Computed values

| Compound | Space group | Functional | Volume of the unit cell [Å³] | Number of formula units Z | Volume per atom [Å³] |
|---|---|---|---|---|---|
| Na2CoGeO4 | Pc | r2SCAN+U | 213.6 | 2 | 13.35 |